Computed values

r²SCAN gives tetragonal Al5 Ti3 (P4/mmm) a formation energy relative to the convex hull of 31 meV/atom, an atomization energy per atom of 4.43 eV/atom, a DOS at E_F of 0.61 per eV per atom, an unrenormalised electronic heat capacity coefficient of 11.52 mJ/(mol K²) and a volumetric mass density of 3.65 g/cm³.

Experiment gives BaTe (Fm-3m) a standard entropy of 99.6 J/(mol K) (298 K). PBEsol gives NaCl-type BaTe an isotropically averaged linear thermal expansion coefficient (TEC) at 300 K of 14.70 10⁻⁶/K, a Grüneisen γ(300 K) of 1.455, a C_p(300 K) of 50.18 J/(mol K) and a S(298.15 K) of 100.06 J/(mol K).

r²SCAN predicts that tetragonal Ge1 Sc4 Se3 (I4/mmm) has a heat capacity at constant volume (50 K) of 47.2 J/(mol K), a heat capacity at constant volume (100 K) of 122.4 J/(mol K), a heat capacity at constant volume (200 K) of 174.4 J/(mol K), a heat capacity at constant volume (298 K) of 187.2 J/(mol K), a heat capacity at constant volume (600 K) of 196.8 J/(mol K) and a heat capacity at constant volume (1000 K) of 198.4 J/(mol K).

PBEsol+DMFT predicts that hexagonal As2 Nb1 Zr1 (P-6m2) has a Sommerfeld coefficient γ of 6.588 mJ/(mol K²).

r²SCAN gives monoclinic Nb1 O6 Sr2 Tl1 (P2_1/c) a heat capacity at constant volume (50 K) of 46 J/(mol K), a heat capacity at constant volume (100 K) of 106 J/(mol K), a heat capacity at constant volume (200 K) of 176 J/(mol K), a heat capacity at constant volume (298 K) of 208 J/(mol K), a heat capacity at constant volume (600 K) of 237 J/(mol K) and a heat capacity at constant volume (1000 K) of 245 J/(mol K).

r²SCAN gives monoclinic B2 Ni1 Rh3 (C2/m) a formation energy relative to the convex hull of 13 meV/atom, an atomization energy per atom of 5.86 eV/atom, a DOS at E_F of 0.57 per eV per atom, an unrenormalised electronic heat capacity coefficient of 8.10 mJ/(mol K²) and a volumetric mass density of 9.55 g/cm³.

r²SCAN gives monoclinic Al1 Au2 Sn1 (P2_1/m) a formation energy relative to the convex hull of 58 meV/atom, an atomization energy per atom of 3.64 eV/atom, a DOS at E_F of 0.30 per eV per atom, an unrenormalised electronic heat capacity coefficient of 2.80 mJ/(mol K²), a volumetric mass density of 11.56 g/cm³ and a ΔE_f with SOC of -0.226 eV/atom.

Measurements on Ru (A3, P63/mmc) find a Sommerfeld coefficient of 2.8 mJ/(mol K²). PBEsol+DMFT predicts that rhombohedral Ru (R-3m) has a Sommerfeld coefficient γ of 2.415 mJ/(mol K²).

r²SCAN predicts that cubic C1 Hf1 N3 Zr3 (Pm-3m) has a lowest q = 0 optical phonon frequency ν_opt (minus sign if imaginary) of 164.9 1/cm, an isotropically averaged linear thermal expansion coefficient (TEC) at 300 K of 6.180 10⁻⁶/K, a Grüneisen γ(300 K) of 1.815, a C_p(300 K) of 158.88 J/(mol K) and a S(298.15 K) of 153.04 J/(mol K).

r²SCAN+rVV10 gives orthorhombic Ba2 Ga1 Sr1 (Cmcm) a formation energy relative to the convex hull of 29 meV/atom, an atomization energy per atom of 2.60 eV/atom, a DOS at E_F of 0.64 per eV per atom, an unrenormalised electronic heat capacity coefficient of 6.04 mJ/(mol K²) and a volumetric mass density of 3.90 g/cm³.

r²SCAN gives trigonal N2 S1 Ti2 (P-3m1) a lowest q = 0 optical phonon frequency ν_opt (minus sign if imaginary) of 154.6 1/cm, an isotropically averaged linear thermal expansion coefficient (TEC) at 300 K of 9.199 10⁻⁶/K, an in-plane (⊥ c) coefficient of linear thermal expansion at 300 K of 7.451 10⁻⁶/K, a linear expansion coefficient α_∥c at 300 K of 12.70 10⁻⁶/K, a Grüneisen γ(300 K) of 1.923 and a C_p(300 K) of 96.50 J/(mol K).

r²SCAN+rVV10 gives CdZn2Se3 (Cc) a phonon entropy S_ph(50 K) of 35.4 J/(mol K), a phonon entropy S_ph(100 K) of 90.0 J/(mol K), a phonon entropy S_ph(200 K) of 174.0 J/(mol K), a phonon entropy S_ph(298 K) of 229.8 J/(mol K), a phonon entropy S_ph(600 K) of 331.8 J/(mol K) and a phonon entropy S_ph(1000 K) of 407.4 J/(mol K).